According to r²SCAN, La3Rh4Zn4 (Immm) has an electrons per atom (filled shells, La 5d) of 2.3, a band centre from the Fermi level (filled shells, La 5d) of -2.57 eV, an electrons per atom (filled shells, La 4f) of 0.2, a band centre from the Fermi level (filled shells, La 4f) of -1.78 eV, an electrons per atom (filled shells, Rh 4d) of 8.6 and a band centre from the Fermi level (filled shells, Rh 4d) of -2.16 eV. At the r²SCAN level, NbCoIrZn intermetallic (F-43m) shows an electrons per atom (filled shells, Zn 3d) of 9.9 and a band centre from the Fermi level (filled shells, Zn 3d) of -7.31 eV.